Calculated properties

| Formula | Space group | Method | Result |
|---|---|---|---|
| MoPd2 | Immm | r²SCAN | cell volume V 88.80 Å³; number of formula units Z 2 |
| RaNiBr6 | R-3m | GGA-PBEsol | cell volume V (hexagonal axes) 672.0 Å³; number of atoms in the cell 24; volume per atom 28.00 Å³ |